Calculated properties

compound & space group & theory & result \\
\hline
KCuPuSe$_3$ & Cmcm & r2SCAN+rVV10 & largest sphere-integrated spin magnetisation 4.28 μ_B \\
TiCrGe & I4/mmm & r2SCAN & largest sphere-integrated spin magnetisation 2.81 μ_B; mean spin splitting ⟨ΔE$_s$⟩ of the filled bands (topmost 1 eV) 0.133 eV; mean spin-splitting energy over the first 1 eV of the unoccupied bands 0.24 eV; relative energy of the lowest-lying non-altermagnetic spin structure (lowest altermagnet taken as zero) 42 meV per magnetic atom \\
TiCrSb & Pnma & r2SCAN & largest sphere-integrated spin magnetisation 3.19 μ_B; relative energy of the lowest-lying non-altermagnetic spin structure (lowest altermagnet taken as zero) -239 meV per magnetic atom \\
ScVCu4Al2 & I41/amd & r2SCAN & largest sphere-integrated spin magnetisation 1.74 μ_B \\
Sc$_3$Mn$_2$PdGe$_3$ & Amm2 & r2SCAN & largest sphere-integrated spin magnetisation 3.63 μ_B; relative energy of the lowest-lying non-altermagnetic spin structure (lowest altermagnet taken as zero) -61 meV per magnetic atom \\
MnRu$_3$Al$_4$ & I4/mmm & r2SCAN & largest sphere-integrated spin magnetisation 3.48 μ_B \\
NaPuVBr6 & P-31c & r2SCAN+U & largest sphere-integrated spin magnetisation 4.81 μ_B \\
Sc$_4$MgRu & P4/mmm & r2SCAN & largest sphere-integrated spin magnetisation 0.59 μ_B \\
PuBe$_{13}$ & Fm$\bar{3}$c & r2SCAN & largest sphere-integrated spin magnetisation 4.76 μ_B \\
Pu$_3$Br$_7$F & Cm & r2SCAN+rVV10 & largest sphere-integrated spin magnetisation 4.75 μ_B \\
Cs3Ce2AcSe6 & C2/m & r2SCAN+rVV10 & largest sphere-integrated spin magnetisation 1.02 μ_B \\
Tl$_2$Ba$_4$Cu$_2$HgO$_{10}$ & I4/mmm & r2SCAN+U & largest sphere-integrated spin magnetisation 0.56 μ_B \\